Formula, Symmetry, Case, Method, Result
orthorhombic barium metasilicate, -, inner-shell 2p3/2 electrons of Si atoms, HSE06, BE relative to the VBM 98.34 eV
K₂BaMnV₂O₈, "P3̄m1, trigonal", "inner-shell 1s electrons of O atoms, reference: IrO2, in space group 136", r2SCAN, BE relative to the VBM 529.32 eV; core-level ΔEb -0.68 eV; initial-state BE shift -2.00 eV; screening contribution to the core-level shift 1.32 eV
double perovskite barium indium niobate, -, inner-shell 3d5/2 electrons of Nb atoms, HSE06, BE relative to the VBM 202.98 eV
Sr₂P₂S₆, "P2₁/c, monoclinic", inner-shell 2p3/2 electrons of P atoms, HSE06, BE relative to the VBM 130.06 eV
fergusonite lanthanum niobate, "C2/c, monoclinic", inner-shell 1s electrons of O atoms, HSE06, BE relative to the VBM 526.28 eV
magnesium heptaboride, "Imma, orthorhombic", inner-shell 2p3/2 electrons of Mg atoms, HSE06, BE relative to the VBM 49.43 eV
monoclinic wolframite-type CuWO4, P2/c, Cu 2p3/2 core level, HSE06, BE relative to the VBM 928.83 eV
2H-gallium(II) sulfide, -, "inner-shell 2p electrons of Ga atoms, reference: gallium, in space group 64", r2SCAN, BE relative to the VBM 1117.07 eV; core-level ΔEb 0.67 eV; initial-state BE shift -0.37 eV; screening contribution to the core-level shift 1.05 eV
Sr₃AlAs₃ (strontium aluminum arsenide), "Cmce, orthorhombic", inner-shell 3d5/2 electrons of As atoms, HSE06, BE relative to the VBM 38.97 eV
magnesium pyrovanadate, "P1̄, triclinic", inner-shell 2p3/2 electrons of Mg atoms, HSE06, BE relative to the VBM 46.70 eV
Ge(SeO₃)₂, "P2₁/c, monoclinic", "inner-shell 1s electrons of O atoms, reference: IrO2, in space group 136", r2SCAN, BE relative to the VBM 528.96 eV; core-level ΔEb -1.04 eV; initial-state BE shift -2.94 eV; screening contribution to the core-level shift 1.90 eV
c-hafnium oxide, -, "inner-shell 4f electrons of Hf atoms, reference: hafnium, in space group 194", r2SCAN, BE relative to the VBM 15.01 eV; core-level ΔEb 0.81 eV; initial-state BE shift -1.06 eV; screening contribution to the core-level shift 1.87 eV